## SrLaAg2P2 (P-3m1)
r2SCAN results
unit cell volume: 137.9 Å³
number of formula units Z: 1
volume per atom: 22.98 Å³